DFT results

AlAuPr (#62)
functional: r²SCAN
field gradient Vzz (Al): 1.14 ×10²¹ V/m²
field gradient's asymmetry (Al): 0.35
quadrupole coupling size (Al): 4.05 MHz
highest NQR line (Al): 1.19 MHz

Sn$_{2}$Pb$_{2}$Se$_{2}$TeS (#8)
functional: rSCAN
remark: doubtful: it includes the strain energy of another functional's geometry
energy of mixing from PbSnSeTe and PbSnSeS in the C2/m structure: 3.414 meV/atom

SnIn$_{2}$MgAs$_{4}$ (#121), conduction-band electrons
functional: r²SCAN with spin–orbit coupling
remark: The undoped crystal's own electrons and holes change the coefficient by 10 μV/K or more up to 10¹⁸ per cm³ at 900 K, and the second set's often at heavier doping and lower temperature too. Those values hang on the gap, and on giving electrons and holes the same relaxation time. r2SCAN usually makes a gap too narrow. HSE06 gives these bands a gap of 0.85 eV
highest power factor over relaxation time (with a coefficient of at least 100 microvolt per K, 900 K): 4.5 ×10¹⁰ W/(m K² s)

TaNiAs2 (P-3m1)
functional: r²SCAN
quadrupole coupling size (Ni): 0.575 MHz
highest NQR line (Ni): 0.287 MHz
field gradient Vzz (As): 1.86 ×10²¹ V/m²
field gradient's asymmetry (As): 0.00
quadrupole coupling size (As): 14.0 MHz
highest NQR line (As): 7.00 MHz